DFT results

ScCl (scandium monochloride) [#166] was studied in r²SCAN (remark: the magnetic order is undecided), where its magnetization M equals 0.42 μ_B/atom.
Within GGA-PBEsol, Al$_6$Zn$_8$Cu$_3$Y$_2$ [#166] is found to have a magnetization M of 0.00 μ_B/atom.
Within r²SCAN+rVV10, NpY$_2$K$_2$Se$_6$ [#12] is found to have a magnetization M of 0.00 μ_B/atom.
Within r²SCAN, In$_2$AuBa$_4$ [#139] is found to have a magnetization M of 0.09 μ_B/atom.
Within r²SCAN, GaNiCoTa [#129] is found to have a magnetization M of 0.31 μ_B/atom.
Within r²SCAN, Ti$_2$BiO$_4$ [#9] is found to have a magnetization M of 0.00 μ_B/atom.
Within r²SCAN, IrNiCoV [#47] is found to have a magnetization M of 0.21 μ_B/atom.
CsYVBr6 [P312] was studied in r²SCAN+U+rVV10, where its magnetization M equals 0.33 μ_B/atom.
Within r²SCAN+rVV10, GaInI$_3$ [#11] is found to have a magnetization M of 0.00 μ_B/atom.
AlInZnAs$_2$Te [#8] was studied in r²SCAN+rVV10, where its magnetization M equals 0.00 μ_B/atom.
Tl2Hg3Se4 [C2/c] was studied in r²SCAN+rVV10, where its magnetization M equals 0.00 μ_B/atom.
Within r²SCAN+rVV10, YbAg3Cl6 [P-1] is found to have a magnetization M of 0.00 μ_B/atom.
Within r²SCAN, Nb$_8$Pr$_7$SrO$_{32}$ [#5] (remark: 4f moments left out; the magnetic order is undecided) is found to have a magnetization M of 0.02 μ_B/atom.
Within r²SCAN+U, PaMnCd$_2$O$_6$ [#2] is found to have a magnetization M of 0.00 μ_B/atom.
Rb4VBr6 [R-3c] was studied in r²SCAN+U+rVV10, where its magnetization M equals 0.27 μ_B/atom.
Ni$_3$PtFe$_3$Mn [#44] (+0.5% biaxial strain parallel to (001)) was studied in vdW-DF2, where its magnetization M equals 1.63 μ_B/atom.
GaIn$_3$ [#123] was studied in r²SCAN, where its magnetization M equals 0.00 μ_B/atom.
Within r²SCANh, Zr$_9$Li$_{17}$N$_{17}$ [#156] is found to have a magnetization M of 0.00 μ_B/atom.
Within r²SCAN, Mn$_2$YSiN [#63] is found to have a magnetization M of 0.00 μ_B/atom.
Cu$_4$Lu$_3$Si$_4$ [#71] was studied in r²SCAN, where its magnetization M equals 0.00 μ_B/atom.
Within optB86b-vdW, Pt$_2$Rh [#164] is found to have a magnetization M of 0.00 μ_B/atom.
IrRuO3 [Pm-3m] was studied in rev-vdW-DF2 (remark: doubtful), where its magnetization M equals 0.00 μ_B/atom.
Within r²SCAN+rVV10, C$_{14}$H$_{12}$CuN$_2$O$_{10}$ [#2] is found to have a magnetization M of 0.03 μ_B/atom.
Within r²SCAN, Cu$_6$LuO$_8$Br [#225] is found to have a magnetization M of 0.12 μ_B/atom.